{"formula": "KVMo2O8", "sg": "C2/c", "xc": "r2SCAN+U", "μ0M [T]": 0.12}
{"formula": "CsMgVI₆", "sg": "C2", "xc": "r2SCAN+U+rVV10", "μ0M [T]": 0.059}
{"formula": "C15 UMn₂", "xc": "DFT-r2SCAN", "μ0M [T]": 0.69, "spin polarisation at the Fermi level [%]": -57}
{"formula": "HfTi₂Te₄", "sg": "C2/m", "xc": "r2SCAN+rVV10", "μ0M [T]": 0.12, "spin polarisation at the Fermi level [%]": 34}
{"formula": "Mn₅AuS₈", "sg": "F4̄3m", "xc": "DFT-r2SCAN", "μ0M [T]": 0.44, "spin polarisation at the Fermi level [%]": 100}
{"formula": "Ba₂CeAg₅S₆", "sg": "C2/m", "xc": "DFT-r2SCAN", "μ0M [T]": 0.035}
{"formula": "CoNi14Zn", "sg": "Amm2", "xc": "DFT-r2SCAN", "μ0M [T]": 0.78, "spin polarisation at the Fermi level [%]": -71}
{"formula": "Zr₂Ta₃Fe", "sg": "P6₃/mmc", "xc": "DFT-r2SCAN", "μ0M [T]": 0.020, "spin polarisation at the Fermi level [%]": 12}
{"formula": "Mn₃SbO₈", "sg": "P6₃mc", "xc": "r2SCAN+U", "μ0M [T]": 0.87, "spin polarisation at the Fermi level [%]": 100}
{"formula": "KSrCrBr₆", "sg": "P3̄1c", "xc": "r2SCAN+U+rVV10", "μ0M [T]": 0.12}
{"formula": "Cu₃MgFe₂O₈", "sg": "R3̄m", "xc": "r2SCAN+U", "μ0M [T]": 0.41, "spin polarisation at the Fermi level [%]": 100}
{"formula": "Hf₄Co₃Ni", "sg": "R3̄m", "xc": "DFT-r2SCAN", "μ0M [T]": 0.18, "spin polarisation at the Fermi level [%]": 11}